With r²SCAN+rVV10, we obtain for monoclinic Ta₂PdSe₄S₂ in C2/m a real permittivity ε′ at 633 nm of 11 and an imaginary part of the dielectric function at 633 nm of 8.0.
With DFT (r2SCAN), we obtain for neutral hydrogen at an interstitial site in cubic Zr₇Te in Fm-3m (32-atom cell) a DOS within ~0.4 eV of EF of 1.086 states/eV per atom.
With r²SCAN+rVV10, we obtain for C12H8ClNO2S2 in P-1 an electron effective mass at 10° from [110] of 3.7 m0 and an electron effective mass at 17° from [1−10] of 14 m0.
With DFT-PBEsol, we obtain for rhombohedral Y₂MnZrS₆ in R3 (+1.6% biaxial strain in the (10-10) plane, other dimensions held) a net magnetization of 0.50 Bohr magnetons per atom.
With DFT (r2SCAN), we obtain for tetragonal Sr₂MgPt₄Si₃ in P-4m2 a ρλ figure of merit along the worst transport axis of 22.1 ×10⁻¹⁶ Ω m².
With DD-RSH-CAM, we obtain for hydrogen at an interstitial site in rhombohedral SnGeTe₂ in R3m an ε(1-/0) − Ev of 0.00 eV and an Ec − ε(1-/0) of 0.19 eV.
With DFT (r2SCAN), we obtain for monazite-type TbPO₄ a hole effective mass along the b axis of 2.4 m0, a hole band mass in a direction inclined at 8° to [001] of 7.5 m0 and a mh at 8° to the (100) plane normal of 13 m0.
Calculations on an antimony-for-selenium substitution (site 2 of 2) in monoclinic Sn₄PtS₈Se₂ in Cm (1 in 4) with HSE06+D3(BJ) yield a computed largest Eg near the Fermi energy of 0.533 eV and a computed highest occupied to lowest unoccupied eigenvalue gap of 0.000 eV.
Calculations on tetragonal ZnAs₂ in I4₁22 with DFT (r2SCAN) yield a D_calc of 5.553 g/cc, a mean NN distance of 2.474 Å, an a-axis length of 7.650 Å, a c of 4.399 Å and a Zn-site bond length averaged over the 4 nearest neighbours of 2.554 Å. In experiments on ZnAs2 (monoclinic, P21/c), the density is 4.94 g/cm³.
Calculations on orthorhombic YNi₄Cu in Cmmm with DFT (r2SCAN) yield a G-modulus of 70.6 GPa, a Young's modulus of 184 GPa, a negative ratio of transverse to axial strain of 0.30, a D_calc of 7.97 g/cc and an incompressibility K of 154 GPa.
Calculations on hexagonal CaCuSb in P6₃/mmc with DFT (r2SCAN) yield a Cu quadrupolar coupling magnitude of 38.5 MHz, a highest ν_NQR(Cu) of 19.3 MHz, a principal EFG component Vzz at the Sb site of -4.97 ×10²¹ V/m², an EFG asymmetry (Sb) of 0.00, a Sb quadrupolar coupling magnitude of 65.2 MHz and a highest ν_NQR(Sb) of 19.6 MHz.
Calculations on hexagonal GaSeF in P6₃mc with HSE12 yield a computed lowest direct band-gap energy E_dir of 1.769 eV and a directional harmonic mean hole mass ⟨1/mh*⟩⁻¹ of 0.235 m0.